Pd2In3 (space group P-3m1) by revTPSS => volume of the unit cell (5 atoms) 97.50 Å³
BaCaMn2O6 (space group P-62c) by r2SCAN+U => volume of the unit cell (20 atoms) 238.6 Å³, volume per atom 11.93 Å³
In7P4As3 (space group R3m) by PBEsol => volume of the unit cell (hexagonal axes, Z = 3) 1116 Å³
Sc4AlN3 (space group Pmmn) by r2SCAN => volume of the unit cell (Z = 4) 432.0 Å³, volume per atom 13.50 Å³
LaCuF6 (space group R-3m) by r2SCAN => volume of the unit cell (hexagonal axes, Z = 3) 286.6 Å³
Mn2Co2Pd2GaAl (space group P-4m2) by r2SCAN+rVV10 => volume of the unit cell 104.6 Å³, number of formula units Z 1, volume per atom 13.08 Å³
Al2InGaP4 (space group Pm) by r2SCAN => volume of the unit cell 173.5 Å³, number of atoms in the cell 8, volume per atom 21.69 Å³
FrOsF6 (space group R-3m) by r2SCAN => volume of the unit cell (hexagonal axes) 471.4 Å³, number of atoms in the cell 24, volume per atom 19.64 Å³